Within r2SCAN meta-GGA, SrZnOTe in P212121 is found to have a shortest Zn–O bond length of 1.95 angstrom, a shortest Sr–O bond length of 2.42 angstrom and a shortest Zn–Te bond length of 2.69 angstrom. Ca₂Rh₃As in R-3m was studied in TM, where its average volume per atom equals 17.4 Å3/atom. Ba₅Ga₂Se₈ in Cmce was studied in r2SCAN+rVV10 shifted to the HSE06 gap, where its direct absorption onset at α = 1 μm⁻¹ equals 2.97 eV, its calculated onset energy in excess of the band gap Eg equals 0.12 eV, its direct absorption onset at α = 10 μm⁻¹ equals 3.66 eV, its linear absorption coefficient (direct transitions, 589 nm) equals 0.00 per μm and its maximum theoretical PV efficiency for a 0.5-micrometer-thick absorber (direct absorption only) equals 4.7 %. Mg on B's site next to a vacancy of B in BN in F-43m was studied in PBE0 (remark: Mg_B–v_B(0) can rearrange into a lower defect; Mg_B–v_B can rearrange into a lower defect), where its binding energy Eb (> 0 is attractive) for (Mg_B-Va_B)× formed from Mg_B× + Va_B× equals 1.31 eV. Within r2SCAN+U, MnSn(PO₄)₂ in P2₁/m is found to have an average Mn vibrational frequency ωav of 192 cm⁻¹, an average Sn vibrational frequency ωav of 203 cm⁻¹, an average P vibrational frequency ωav of 638 cm⁻¹ and an average O vibrational frequency ωav of 515 cm⁻¹. KFe₂(PO₄)₂ in P2₁/c was studied in r2SCAN+U shifted to the HSE06 gap, where its calculated onset energy in excess of the band gap Eg equals 0.00 eV, its direct absorption onset at α = 10 μm⁻¹ equals 3.60 eV, its linear absorption coefficient (direct transitions, 589 nm) equals 0.11 per μm and its maximum theoretical PV efficiency for a 0.5-micrometer-thick absorber (direct absorption only) equals 9.4 %. Within r2SCAN meta-GGA, ScHfB₄ in Immm is found to have a calculated electronic band gap of 0.00 eV. Within r2SCAN+rVV10, C₁₅H₂₂O₂ in P2₁ is found to have a hole effective mass along the b axis of 4.8 m_e. Zr₄TaIn₃ in I4/mmm was studied in r2SCAN meta-GGA, where its bare Drude plasma energy equals 1.86 eV, its minimum Drude plasma frequency over polarization directions equals 1.66 eV, its first (lowest) plasmon energy equals 14.79 eV, its solar energy absorption of an opaque layer equals 43 %, its luminous transmittance of a 10 nm thick film equals 17 % and its hyperbolic spectral bandwidth Δ(ħω) equals 0.00 eV. Within Boltzmann equation in r2SCAN, magnesium zirconate (MgZrO₃) in R3c is found to have a relative coherence contribution to the lattice thermal conductivity at room temperature (BTE, r2SCAN) of 3.54 %, a maximum-to-minimum directional phonon thermal conductivity ratio at room temperature from the r²SCAN functional of 1.1, a κ_lat along the lowest-conductivity axis (T = 300 K, r²SCAN) of 10.27 W/m·K, a r2SCAN average phonon linewidth-to-frequency ratio at room temperature of 1.5 % and a lattice thermal conductivity (κxx + κyy + κzz)/3 at room temperature (r2SCAN, BTE) of 10.60 W/m·K. Within r2SCAN meta-GGA, PtInAl in Pnma is found to have an average volume per atom of 17.7 Å3/atom. Ag2HfSeO6 in R3 (on the lattice of Ag2HfTeO6) was studied in HSE06 hybrid DFT, where its mean nearest-neighbour distance equals 1.963 angstrom and its mean bond length between the Se site and its 6 nearest neighbours equals 1.823 angstrom. Ag2MgSnTe4 in I-42m was studied in r2SCAN+rVV10, where its shortest Ag–Te bond length equals 2.76 angstrom, its shortest Sn–Te bond length equals 2.78 angstrom and its shortest Mg–Te bond length equals 2.81 angstrom. Within r2SCAN meta-GGA, Ag₃Sb₃O₆(PO₄)₂ in P2₁/c is found to have an energy above the convex hull of 0.0 meV per atom, a cohesive energy of 4.40 eV/atom, a crystal density of 5.91 g/cc and a SOC-corrected formation energy of -1.539 eV/atom. AcMnGeO₅ in C2/c was studied in r2SCAN+U, where its shortest Ge–O bond length equals 1.76 angstrom, its shortest Mn–O bond length equals 1.85 angstrom and its shortest Ac–O bond length equals 2.51 angstrom. Hf₈V₃CrIr₄ in Pm-3m was studied in PBEsol+DMFT, where its largest lasting magnetic moment of any d shell in the paramagnetic regime equals 1.958 μ_B and its largest instantaneous d-electron local moment equals 2.533 μ_B. Within r2SCAN+rVV10 shifted to the HSE06 gap, C12H15ClN2OS in P-1 is found to have a direct absorption onset at α = 1 μm⁻¹ of 4.54 eV, a calculated onset energy in excess of the band gap Eg of 0.17 eV, a direct absorption onset at α = 10 μm⁻¹ of 5.17 eV, a linear absorption coefficient (direct transitions, 589 nm) of 0.00 per μm and a maximum theoretical PV efficiency for a 0.5-micrometer-thick absorber (direct absorption only) of 0.0 %. Within r2SCAN meta-GGA, NbGa in Cmcm is found to have an elastic tensor component C11 of 220 GPa, an elastic tensor component C12 of 118 GPa, an elastic tensor component C13 of 145 GPa, an elastic tensor component C22 of 309 GPa, an elastic tensor component C23 of 84.4 GPa and an elastic tensor component C33 of 291 GPa. Within PBEsol+DMFT at 600 K with a fixed double counting, Nb8Fe7CoSb8 in F-43m (double counting: fixed, bands: pbesol, kelvin: 600) is found to have a magnetic-ion contribution to the states at the poorer edge of the DMFT gap (0 if there is no gap or a wide band sets it) of 0.00 %. Within r2SCAN+U and HSE06, MgW₂O₆ in Pmn2₁ (remark: signs depend on the cell's orientation) is found to have a piezoelectric stress coefficient e15 of -0.48 C/m2, a piezoelectric stress coefficient e24 of -1.91 C/m2, a piezoelectric stress coefficient e31 of 0.23 C/m2, a piezoelectric stress coefficient e32 of -3.38 C/m2 and a piezoelectric stress coefficient e33 of 0.03 C/m2. Within r2SCAN+rVV10, Y_Cr in A15 Cr₃Rh (1 in 24) (remark: doubtful) is found to have an average DOS within approximately ±0.4 eV of the Fermi level of 0.913 states/eV per atom, a spin polarization near the Fermi level of 3.65 %, a total spin moment per cell of 4.638 μ_B and a maximum local spin moment of 2.944 μ_B. Within HSE06 hybrid DFT, the C_O–As_Si complex in alpha-quartz silica in P3₂21 (remark: As_Si–C_O(+4) may not be converged; As_Si–C_O can rearrange into a lower defect; the host may rearrange around As_Si–C_O(+4)) is found to have a binding energy Eb (> 0 is attractive) for (As_Si-C_O)•••• formed from As_Si• + C_O•• + h⁺ of 0.05 eV. Na₃AlS₃(10-2) surface in P2₁/c (Na termination above Na and 2 S) was studied in r2SCAN meta-GGA, where its surface energy γ equals 0.41 J m⁻². Within HSE06 hybrid DFT, terbium(III) sulfide (Tb₂S₃) in Pnma (remark: 4f levels left out) is found to have a calculated electronic band gap of 1.32 eV.